First-principles data

formula	space group	theory	remark	result
Li2SeO4·H2O	P2_1	r2SCAN	signs depend on the cell's orientation	piezoelectric strain tensor component d14 -3.0 pC/N; piezoelectric strain tensor component d16 0.4 pC/N; piezoelectric strain tensor component d21 -1.5 pC/N; piezoelectric strain tensor component d22 -15.9 pC/N; piezoelectric strain tensor component d23 2.6 pC/N; piezoelectric strain tensor component d25 -1.0 pC/N
low-temperature argyrodite Cu8GeS6	-	r2SCAN	signs depend on the cell's orientation	piezoelectric strain tensor component d15 7.7 pC/N; piezoelectric strain tensor component d24 -6.5 pC/N; piezoelectric strain tensor component d31 20.2 pC/N; piezoelectric strain tensor component d32 1.0 pC/N; piezoelectric strain tensor component d33 -33.9 pC/N
MgCd2Se2S	Cmc2_1	r2SCAN+rVV10 and r2SCAN	signs depend on the cell's orientation	piezoelectric strain tensor component d15 -13.6 pC/N; piezoelectric strain tensor component d24 -14.0 pC/N; piezoelectric strain tensor component d31 -4.5 pC/N; piezoelectric strain tensor component d32 -4.5 pC/N; piezoelectric strain tensor component d33 9.1 pC/N
MgCdSeS	P3m1	r2SCAN+rVV10 and r2SCAN	signs depend on the cell's orientation	piezoelectric strain tensor component d15 11.4 pC/N; piezoelectric strain tensor component d22 -2.6 pC/N; piezoelectric strain tensor component d31 4.8 pC/N; piezoelectric strain tensor component d33 -9.6 pC/N
Sr2YCu2FeO7	Ima2	r2SCAN+U and HSE06	signs depend on the cell's orientation	piezoelectric strain tensor component d15 3.2 pC/N; piezoelectric strain tensor component d24 0.1 pC/N; piezoelectric strain tensor component d31 2.4 pC/N; piezoelectric strain tensor component d32 -0.2 pC/N; piezoelectric strain tensor component d33 -2.9 pC/N
BaSrMgAsP	Cmc2_1	r2SCAN+rVV10 and r2SCAN	signs depend on the cell's orientation	piezoelectric strain tensor component d15 2.2 pC/N; piezoelectric strain tensor component d24 11.2 pC/N; piezoelectric strain tensor component d31 0.8 pC/N; piezoelectric strain tensor component d32 13.5 pC/N; piezoelectric strain tensor component d33 -20.9 pC/N
Ca2VO4	I-42d	r2SCAN+U and HSE06	signs depend on the cell's orientation	piezoelectric strain tensor component d14 -1.3 pC/N; piezoelectric strain tensor component d36 16.3 pC/N
B4CO4	I-4	r2SCAN	signs depend on the cell's orientation	piezoelectric strain tensor component d14 1.6 pC/N; piezoelectric strain tensor component d15 -2.0 pC/N; piezoelectric strain tensor component d31 -1.0 pC/N; piezoelectric strain tensor component d36 1.4 pC/N
ordered CdSiAs1.5P0.5	C2	r2SCAN	signs depend on the cell's orientation	piezoelectric strain tensor component d34 -1.0 pC/N; piezoelectric strain tensor component d36 -2.4 pC/N
SiO2	C222	r2SCAN	signs depend on the cell's orientation	piezoelectric strain tensor component d14 -0.2 pC/N; piezoelectric strain tensor component d25 -0.5 pC/N; piezoelectric strain tensor component d36 0.0 pC/N
CdIn2Se4	P-42m	r2SCAN+rVV10 and r2SCAN	signs depend on the cell's orientation	piezoelectric strain tensor component d14 11.5 pC/N; piezoelectric strain tensor component d36 9.3 pC/N
Cs2S2O6	P6_3mc	r2SCAN	signs depend on the cell's orientation	piezoelectric strain tensor component d15 0.2 pC/N; piezoelectric strain tensor component d31 -1.5 pC/N; piezoelectric strain tensor component d33 24.2 pC/N
Ga2SiTe	I-42d	r2SCAN+rVV10 and r2SCAN	signs depend on the cell's orientation	piezoelectric strain tensor component d14 6.5 pC/N; piezoelectric strain tensor component d36 7.5 pC/N
Ag2HgSiS4	I-42m	r2SCAN	signs depend on the cell's orientation	piezoelectric strain tensor component d14 -22.1 pC/N; piezoelectric strain tensor component d36 -4.5 pC/N
Hf2Pt2AlSb	I-42d	r2SCAN	signs depend on the cell's orientation	piezoelectric strain tensor component d14 -2.8 pC/N; piezoelectric strain tensor component d36 -2.2 pC/N
Sr2MgSbAs	Cmc2_1	r2SCAN+rVV10 and r2SCAN	signs depend on the cell's orientation	piezoelectric strain tensor component d15 1.0 pC/N; piezoelectric strain tensor component d24 -18.8 pC/N; piezoelectric strain tensor component d31 3.3 pC/N; piezoelectric strain tensor component d32 -9.0 pC/N; piezoelectric strain tensor component d33 4.3 pC/N
NbIrSn	F-43m	r2SCAN	signs depend on the cell's orientation	piezoelectric strain tensor component d14 -12.1 pC/N
Sr2LaCu2GaO7	Ima2	r2SCAN and HSE06	signs depend on the cell's orientation	piezoelectric strain tensor component d15 3.9 pC/N; piezoelectric strain tensor component d24 0.6 pC/N; piezoelectric strain tensor component d31 3.5 pC/N; piezoelectric strain tensor component d32 0.2 pC/N; piezoelectric strain tensor component d33 -4.0 pC/N
TiMnRhSi	F-43m	r2SCAN	signs depend on the cell's orientation	piezoelectric strain tensor component d14 -4.8 pC/N
InAs3O9	Cc	r2SCAN	signs depend on the cell's orientation	piezoelectric strain tensor component d31 -2.5 pC/N; piezoelectric strain tensor component d32 4.6 pC/N; piezoelectric strain tensor component d33 -4.5 pC/N; piezoelectric strain tensor component d35 -8.0 pC/N
RuSbAs	Pmn21	r2SCAN	signs depend on the cell's orientation	piezoelectric strain tensor component d15 -0.6 pC/N; piezoelectric strain tensor component d24 -0.2 pC/N; piezoelectric strain tensor component d31 -1.1 pC/N; piezoelectric strain tensor component d32 1.1 pC/N; piezoelectric strain tensor component d33 -0.6 pC/N
Ca2MnVO7	Cm	r2SCAN+U and HSE06	signs depend on the cell's orientation	piezoelectric strain tensor component d11 7.8 pC/N; piezoelectric strain tensor component d12 -1.7 pC/N; piezoelectric strain tensor component d13 -3.6 pC/N; piezoelectric strain tensor component d15 -3.6 pC/N; piezoelectric strain tensor component d24 1.8 pC/N; piezoelectric strain tensor component d26 -2.2 pC/N
BaAg2HfS4	I222	r2SCAN+rVV10 and r2SCAN	signs depend on the cell's orientation	piezoelectric strain tensor component d14 9.9 pC/N; piezoelectric strain tensor component d25 27.3 pC/N; piezoelectric strain tensor component d36 6.6 pC/N
SrAg2SnS4	I222	r2SCAN	signs depend on the cell's orientation	piezoelectric strain tensor component d14 -9.6 pC/N; piezoelectric strain tensor component d25 -3.1 pC/N; piezoelectric strain tensor component d36 -0.1 pC/N
rhabdophane-type NdPO4	-	r2SCAN	signs depend on the cell's orientation	piezoelectric strain tensor component d14 -0.7 pC/N
BaAg2SnSeS3	P1	r2SCAN+rVV10 and r2SCAN	signs depend on the cell's orientation	piezoelectric strain tensor component d11 5.4 pC/N; piezoelectric strain tensor component d12 -2.6 pC/N; piezoelectric strain tensor component d13 -1.0 pC/N; piezoelectric strain tensor component d14 -0.4 pC/N; piezoelectric strain tensor component d15 1.8 pC/N; piezoelectric strain tensor component d16 -1.3 pC/N
ZnGeP2	P-4m2	r2SCAN	signs depend on the cell's orientation	piezoelectric strain tensor component d15 2.1 pC/N; piezoelectric strain tensor component d31 0.0 pC/N
ordered Sn0.75Ge0.25S	Pm	r2SCAN+rVV10 and r2SCAN	signs depend on the cell's orientation	piezoelectric strain tensor component d11 11.1 pC/N; piezoelectric strain tensor component d12 -2.3 pC/N; piezoelectric strain tensor component d13 -4.0 pC/N; piezoelectric strain tensor component d15 -2.7 pC/N; piezoelectric strain tensor component d24 -0.5 pC/N; piezoelectric strain tensor component d26 8.3 pC/N
LaTaN3	Cm	r2SCAN	signs depend on the cell's orientation	piezoelectric strain tensor component d31 -14.4 pC/N; piezoelectric strain tensor component d32 8.0 pC/N; piezoelectric strain tensor component d33 0.7 pC/N; piezoelectric strain tensor component d35 40.5 pC/N